Calculated properties

Calculations on Mg3Te2Se (space group Cc) with diffusion Monte Carlo on cohesion (with LDA's fixed nodes, against r²SCAN+rVV10) yield a correction by diffusion Monte Carlo to the cohesive energy of -0.08 eV per atom.